With HSE06+D3, we obtain for a sheet of InBiS (C2/m) (5 layers) a cleaving energy of 0.3 J/m2.
With DFT (LDA), we obtain for a two-dimensional (2D) nanosheet of Bi₂Sb₂STe₅ (Cm) (2-layer stack) a cleaving energy of 0.3 J/m2.
With r2SCAN+D3(BJ)-ATM, we obtain for a two-dimensional (2D) nanosheet of germanium diarsenide (GeAs₂) (Pbam) (2-layer stack) a cleaving energy of 0.3 J/m2.
With rVV10, we obtain for a two-dimensional (2D) nanosheet of SnTaS₄ (C2/m) (1 layer thick) a cleaving energy of 0.4 J/m2.
With MACE-MPA-0+D3(BJ) (machine-learned potential), we obtain for a two-dimensional (2D) nanosheet of V₂MgCl₆ (C2/m) (2-layer stack) (remark: not the ground state) a cleaving energy of 0.3 J/m2.
Calculations on a two-dimensional (2D) nanosheet of Zr₃Hf₂Se₁₀ (C2/m) (2-layer stack) with r2SCAN+D3(BJ) yield a cleaving energy of 0.4 J/m2.
With optB88-vdW, we obtain for a two-dimensional (2D) nanosheet of MoSSe (R3m) (1 layer thick) a cleaving energy of 0.4 J/m2.
Calculations on a two-dimensional (2D) nanosheet of Bi₂ScSbSe₆ (Cm) (1 layer thick) with PET-MAD-S 1.6+D3(BJ) (machine-learned potential) yield a cleaving energy of 0.3 J/m2.
Calculations on a two-dimensional (2D) nanosheet of Bi₂Sb₂S₃Te₃ (Pm) (2-layer stack) with r2SCAN+D3(BJ)+SOC yield a cleaving energy of 0.3 J/m2.
With PET-MAD-S 1.6+D3(BJ) (machine-learned potential), we obtain for a two-dimensional (2D) nanosheet of Sc₂CF₂ (P-3m1) (4-layer stack) a cleaving energy of 0.6 J/m2.
With rVV10, we obtain for a sheet of MnSnSe4 (C2/m) (1 layer) a cleaving energy of 0.4 J/m2.
With MACE-MPA-0+D3(BJ) (machine-learned potential), we obtain for a two-dimensional (2D) nanosheet of BiScSb₂Se₆ (Cm) (1 layer thick) a cleaving energy of 0.4 J/m2.